DFT results

Q: What does r2SCAN+D4 give for Hg2SbBr [Pmma]?
A: The conduction-band density of states effective mass is 0.14 m0, the minimum energy separation to the next conduction band for states near the CBM is 0.87 eV, the electron effective mass in the lightest direction is 0.04 m0, the heaviest principal electron mass is 0.41 m0, the energy separation to the next conduction band at the CBM is 1.02 eV and the hole DOS mass is 1.78 m0.

Task: estimate the r2SCAN+rVV10 result for GeSe4Sr2 [Ama2].
Answer: conduction-band density of states effective mass 0.46 m0, electron effective mass in the lightest direction 0.40 m0, heaviest principal electron mass 0.61 m0, energy separation to the next conduction band at the CBM 0.82 eV, hole DOS mass 2.27 m0 and minimum eigenvalue of the hole effective-mass tensor 1.27 m0

Q: What does DFT-r2SCAN give for Na2MoSe4 [I-42m]?
A: The conduction-band density of states effective mass is 0.56 m0, the electron effective mass in the lightest direction is 0.38 m0, the heaviest principal electron mass is 0.79 m0, the energy separation to the next conduction band at the CBM is 0.29 eV, the hole DOS mass is 1.45 m0 and the minimum eigenvalue of the hole effective-mass tensor is 0.86 m0.

Task: estimate the DFT-r2SCAN result for BiNbO6Sr2 [P2_1/c].
Answer: conduction-band density of states effective mass 0.59 m0, electron effective mass in the lightest direction 0.46 m0, heaviest principal electron mass 0.86 m0, energy separation to the next conduction band at the CBM 0.17 eV, hole DOS mass 1.04 m0 and minimum eigenvalue of the hole effective-mass tensor 0.44 m0

Task: estimate the r2SCAN+rVV10 result for P2Se6Zn2 [P-31m].
Answer: conduction-band density of states effective mass 0.21 m0, electron effective mass in the lightest direction 0.15 m0, heaviest principal electron mass 0.45 m0, energy separation to the next conduction band at the CBM 1.17 eV, hole DOS mass 1.04 m0 and minimum eigenvalue of the hole effective-mass tensor 0.42 m0

Q: What does DFT-r2SCAN give for O2Te [P2_1/c]?
A: The conduction-band density of states effective mass is 0.77 m0, the electron effective mass in the lightest direction is 0.36 m0, the heaviest principal electron mass is 1.44 m0, the energy separation to the next conduction band at the CBM is 0.83 eV, the hole DOS mass is 1.27 m0 and the minimum eigenvalue of the hole effective-mass tensor is 0.73 m0.

Q: What does DFT-r2SCAN give for AgAsCl6Rb2 [Fm-3m]?
A: The conduction-band density of states effective mass is 0.873 m0, the electron effective mass in the lightest direction is 0.35 m0, the heaviest principal electron mass is 0.35 m0, the energy separation to the next conduction band at the CBM is 2.29 eV, the hole DOS mass is 1.207 m0 and the minimum eigenvalue of the hole effective-mass tensor is 0.449 m0.

Task: estimate the r2SCAN+rVV10 result for In2MgTe4 [I-4].
Answer: conduction-band density of states effective mass 0.20 m0, electron effective mass in the lightest direction 0.19 m0, heaviest principal electron mass 0.28 m0, energy separation to the next conduction band at the CBM 0.45 eV, hole DOS mass 1.93 m0 and minimum eigenvalue of the hole effective-mass tensor 0.72 m0

Task: estimate the r2SCAN+rVV10 result for GaGeSe [P6_3mc].
Answer: conduction-band density of states effective mass 0.11 m0, electron effective mass in the lightest direction 0.10 m0, heaviest principal electron mass 0.13 m0, energy separation to the next conduction band at the CBM 0.67 eV, hole DOS mass 1.06 m0 and minimum eigenvalue of the hole effective-mass tensor 0.34 m0

Q: What does DFT-r2SCAN give for Cd2LaO6Sb [P2_1]?
A: The conduction-band density of states effective mass is 0.31 m0, the electron effective mass in the lightest direction is 0.30 m0, the heaviest principal electron mass is 0.34 m0, the energy separation to the next conduction band at the CBM is 2.87 eV, the hole DOS mass is 12.04 m0 and the minimum eigenvalue of the hole effective-mass tensor is 2.57 m0.

Q: What does DFT-r2SCAN give for Ca2H6Ru [Fm-3m]?
A: The conduction-band density of states effective mass is 1.46 m0, the electron effective mass in the lightest direction is 0.72 m0, the heaviest principal electron mass is 0.72 m0, the energy separation to the next conduction band at the CBM is 1.35 eV, the hole DOS mass is 36.91 m0 and the minimum eigenvalue of the hole effective-mass tensor is 12.13 m0.

Q: What does DFT-r2SCAN give for CaZn2O3 [R3m]?
A: The conduction-band density of states effective mass is 0.317 m0, the electron effective mass in the lightest direction is 0.296 m0, the heaviest principal electron mass is 0.399 m0, the energy separation to the next conduction band at the CBM is 2.58 eV, the hole DOS mass is 4.591 m0 and the minimum eigenvalue of the hole effective-mass tensor is 3.043 m0.